Computed values

At the LDA level, W incorporated on the Nb sublattice (WNb) (14-fold site) in tetragonal Ti2Nb5Mo (I4/mmm) (1 in every 20 substituted) (remark: doubtful: it includes the strain energy of another functional's geometry) shows a substitution energy of -0.12 eV.

At the MACE-MPA-0 (machine-learned potential) level, tetragonal SrPbMo2O8 (I-4) (under uniaxial strain of +0.8% in the [001] direction) shows a volume per atom of 15.6 Å³/atom.

According to HSE06+SOC, Ge/MgS1−xTex (x = 0.0625), coherently strained to (110)-oriented Ge has a valence-band offset (Ge minus MgS0.9375Te0.0625) of 2.457 eV, a calculated band gap Eg of Ge of 0.716 eV and a calculated band gap Eg of MgS0.9375Te0.0625 of 3.636 eV.

According to r²SCAN+rVV10, amorphous Zr19.5Al8.3Sc8.3O63.9 (remark: a learned potential made the glass) has a harmonic vibrational heat capacity per unit mass at 500 K of 0.646 J/(g K) and a harmonic vibrational heat capacity per unit mass at 600 K of 0.670 J/(g K).

At the r²SCAN+rVV10 level, orthorhombic Na2PdCl5 (Cmcm) shows a luminous transmittance of a 10 nm thick film of 81 %, a width of the hyperbolic frequency range of 1.91 eV and a mean imaginary part of the interband dielectric function from 800 to 2500 nm of 0.21.

According to r²SCAN+U, monoclinic UMoO5 (C2/c) has a U-projected spin moment magnitude from a calculation with spin-orbit coupling of 0.18 μB, a Mo-projected spin moment magnitude from a calculation with spin-orbit coupling of 1.01 μB and a total spin moment M_spin with spin–orbit coupling (SOC) of 1.97 μB per formula unit.

At the HSE06+SOC level, electrons in the conduction band of monoclinic CaGaTaO5 (C2/c) shows a Seebeck coefficient at room temperature and a carrier concentration of 1e+18 cm⁻³ of -482 μV K⁻¹, a Seebeck coefficient at room temperature and a carrier concentration of 1e+19 cm⁻³ of -288 μV K⁻¹, a Seebeck coefficient at room temperature and a carrier concentration of 1e+20 cm⁻³ of -121 μV K⁻¹ and a Seebeck coefficient at room temperature and a carrier concentration of 1e+21 cm⁻³ of -57 μV K⁻¹.

At the r²SCAN+rVV10 with HSE06 band edges level, a Tm antisite on the Cs site (TmCs) in orthorhombic CsTmZnTe3 (Cmcm) (remark: further charges may be stable) shows a FWHM at room temperature of the luminescence from hole capture by a centre of charge +1 of 0.27 eV.

According to r²SCAN, monoclinic Ag2As2O7 (C2/m) has an electron DOS mass mde of 2.5 m0, an effective density of states in the conduction band at room temperature of 1e+20 cm⁻³, an energy offset of the next same-spin conduction band of 0.01 eV, an effective mass of a hole (m*h) of 3.0 m0, a density-of-states mass md* for holes of 6.6 m0 and a 300 K effective density of valence-band states NV of 4.2e+20 cm⁻³.

According to r²SCAN+U, cubic Ba2NiUO6 (Fm-3m) (remark: the magnetic order is undecided) has a maximum on-site magnetic moment of 1.69 μB, a magnetic polarization J of 0.16 T and a min(E_non-FM) − EFM of 0.0 meV per magnetic atom.

According to r²SCAN+SOC, Lu incorporated on the La sublattice (LuLa) (site 4 of 4) in rhombohedral Ba3La4O9 (R3) (1 in every 8 substituted) (remark: doubtful: it includes the strain energy of another functional's geometry) has a substitution energy of -0.94 eV.

According to r²SCAN, tetragonal Ta4Rh5Sb5 (I-4) has an E_above_hull of 0.0 meV per atom, a cohesive energy of the solid of 5.70 eV atom⁻¹, a density ρ of 10.61 g cm⁻³ and a spin-orbit-corrected formation energy per atom of -0.570 eV atom⁻¹.

At the r²SCAN+rVV10 level, P4/nmm WO3(001) on I4/mcm Ba3SiO5(001) shows a work of separation of 0.69 J m-2 and a minimum atom–atom distance between film and substrate of 2.78 Å.

According to r²SCAN+rVV10 with HSE06 band edges, Mo0.5W0.5Te2 on InSe has a conduction-band offset (Mo0.5W0.5Te2 minus InSe) of 0.390 eV.

At the r²SCAN+D4 level, tetragonal LaAuO (P4/nmm) shows a hole conductivity effective mass (directional harmonic mean) of 0.539 m0.

At the HSE level, MnSe (P-3m1) (-1% biaxial strain in the (0001) plane) shows an optical absorption threshold at 10 per micron of 3.176 eV, a reflectance at 589 nm of 19.97 %, an index of refraction at 589 nm of 2.616, an Im(ñ) at 589 nm of 0.000, an index of refraction at 193 nm of 2.266 and an Im(ñ) at 193 nm of 1.345. Measurements on unstrained MnSe (cubic, Fm-3m) find a refractive index of 2.697.